| Compound | Symmetry | Method | Result |
|---|---|---|---|
| PdSSe | No. 14 | r²SCAN | cell volume (12 atoms) 260.2 Å³ |
| IrZnGe2 | Cmcm | r²SCAN | volume of the unit cell (16 atoms) 256.3 Å³ |